{"compound": "ZnAu2Zr", "space_group": "No. 225", "system": "197Au Mössbauer spectrum", "method": "r2SCAN", "quadrupole splitting (QS) at the Au site [mm/s]": 0.00}